r²SCAN run on BaCa2Y6O12 (barium calcium yttrium oxide) (P-6, #174) finished: heat of formation = -3.61 eV per atom
HSEsol run on Rb3Nb2AsSe11 (Cc, #9) finished: heat of formation = -0.84 eV per atom
r²SCAN run on La2Pt6As (lanthanum platinum arsenide) (C2/m, #12) finished: heat of formation = -0.96 eV per atom
r2SCAN+U run on Na2V6O15 (sodium vanadium oxide) (P21/m, #11) finished: heat of formation = -2.38 eV per atom
r²SCAN run on CaS2O6 (R3) (remark: doubtful: it includes the strain energy of another functional's geometry) finished: heat of formation = -1.82 eV per atom
r²SCAN run on intermetallic SrNi2Bi2 (P21/m, #11) finished: heat of formation = -0.31 eV per atom
r²SCAN run on Ta2V3B6 (tantalum vanadium boride) (Cmmm, #65) finished: heat of formation = -0.83 eV per atom
r2SCAN+rVV10 run on C8H10FNO4 (C2) finished: heat of formation = -0.53 eV per atom
HSE run on TiRu2MoN4 (titanium ruthenium molybdenum nitride) (P3m1, #156) finished: heat of formation = -0.10 eV per atom
r2SCAN+U run on Ba2FeCrO5 (barium iron chromium oxide) (P63/mmc, #194) finished: heat of formation = -2.50 eV per atom
r²SCAN run on Dy2O2Te (dysprosium oxide telluride) (I4/mmm, #139) finished: heat of formation = -3.30 eV per atom
r2SCAN+D3(BJ) run on AlInGa6Te6S2 (Cm, #8) finished: heat of formation = -0.51 eV per atom
r²SCAN run on SrCa2IrO5 (strontium calcium iridium oxide) (Immm, #71) finished: heat of formation = -2.42 eV per atom
rev-vdW-DF2 run on BSe (boron monoselenide) (F-43m, #216) finished: heat of formation = 0.92 eV per atom
GGA-PBEsol run on ZrPtSi (zirconium platinum silicide) (P63mc, #186) finished: heat of formation = -1.12 eV per atom
r2SCAN+rVV10 run on Tl3AgU2Se6 (thallium silver uranium selenide) (C2/m, #12) finished: heat of formation = -0.97 eV per atom
r²SCAN run on Sc2RuCu (P4/mmm) finished: heat of formation = -0.47 eV per atom
r2SCAN+rVV10 run on Cs2FeVSe4 (cesium iron vanadium selenide) (P4222, #93) finished: heat of formation = -1.09 eV per atom
r²SCAN run on intermetallic VNiZn (I4mm, #107) finished: heat of formation = -0.15 eV per atom
r2SCAN+rVV10 run on TlCeH2Br8 (P-1, #2) finished: heat of formation = -0.94 eV per atom
SevenNet-0 (machine-learned potential) run on BaCaZnSb2 (Cmc21) finished: heat of formation = -0.89 eV per atom
MACE-MPA-0 (machine-learned potential) run on LaTaSe4 (lanthanum tantalum selenide) (Cmc21, #36) finished: heat of formation = -1.13 eV per atom
r2SCAN+rVV10 run on Rb2CaPaSe4 (P2/m) finished: heat of formation = -1.81 eV per atom
r2SCAN+rVV10 run on Fr2KLuI6 (francium potassium lutetium iodide) (Fm-3m, #225) finished: heat of formation = -1.66 eV per atom
r²SCAN run on SrCaBiAmO6 (P-1) finished: heat of formation = -2.53 eV per atom
r2SCAN+U run on La2CuTiO6 (lanthanum copper titanium oxide) (P21/c, #14) finished: heat of formation = -3.12 eV per atom
r²SCAN run on PdInSn4 (P4/mmm) finished: heat of formation = -0.08 eV per atom
r2SCAN+rVV10 run on Y2BiO5 (yttrium bismuth oxide) (Immm, #71) finished: heat of formation = -2.71 eV per atom
HSE run on Cd2ZnSe2S (Imm2, #44) finished: heat of formation = -0.79 eV per atom
r²SCAN run on BaPbGeO4 (P212121, #19) finished: heat of formation = -2.15 eV per atom
r²SCAN run on PbHF3 (P21/m, #11) finished: heat of formation = -2.23 eV per atom
r²SCAN run on CaY2O4 (calcium yttrium oxide) (Pnma, #62) finished: heat of formation = -3.63 eV per atom